Simulation summary

a dielectric-dependent hybrid+SOC gives K0.5Ag0.5NbO3/K0.5Na0.5Nb0.25Sb0.75O3 on NaNbO3(001) (remark: this method failed a lab check: barrier for electrons) a barrier height for electrons going from K₀.₅Ag₀.₅NbO₃ to K₀.₅Na₀.₅Nb₀.₂₅Sb₀.₇₅O₃ of 0.472 eV.